Be2Si2AsP3 (space group C2) | r2SCAN | mean net atomic charge of Be from Bader analysis: 1.59 e | mean net atomic charge of Si from Bader analysis: 1.97 e | mean net atomic charge of As from Bader analysis: -1.53 e | mean net atomic charge of P from Bader analysis: -1.87 e
In2ZnAg6 (space group P4_2/mnm) | r2SCAN | mean net atomic charge of Ag from Bader analysis: -0.16 e | mean net atomic charge of Zn from Bader analysis: 0.17 e | mean net atomic charge of In from Bader analysis: 0.39 e
BaCaMgSb2 (space group Cmc21) | r2SCAN+rVV10 | mean net atomic charge of Ba from Bader analysis: 1.33 e | mean net atomic charge of Ca from Bader analysis: 1.39 e | mean net atomic charge of Mg from Bader analysis: 1.51 e | mean net atomic charge of Sb from Bader analysis: -2.12 e
Rh2Ba2GeSi (space group P4mm) | r2SCAN+rVV10 | mean net atomic charge of Ba from Bader analysis: 0.97 e | mean net atomic charge of Rh from Bader analysis: -0.83 e | mean net atomic charge of Ge from Bader analysis: -0.41 e | mean net atomic charge of Si from Bader analysis: 0.12 e
plutonium tribromide (PuBr3) (space group C2/m) | r2SCAN+rVV10 | mean net atomic charge of Pu from Bader analysis: 1.92 e | mean net atomic charge of Br from Bader analysis: -0.64 e
CeRa2S4 (space group Pbam) | r2SCAN+rVV10 | mean net atomic charge of Ra from Bader analysis: 1.51 e | mean net atomic charge of Ce from Bader analysis: 1.99 e | mean net atomic charge of S from Bader analysis: -1.25 e
GaRuY2 (space group P4/mmm) | r2SCAN | mean net atomic charge of Y from Bader analysis: 1.53 e | mean net atomic charge of Ru from Bader analysis: -1.75 e | mean net atomic charge of Ga from Bader analysis: -1.30 e
HoTaO4 (space group P2/c) | r2SCAN | mean net atomic charge of Ho from Bader analysis: 2.27 e | mean net atomic charge of Ta from Bader analysis: 2.98 e | mean net atomic charge of O from Bader analysis: -1.31 e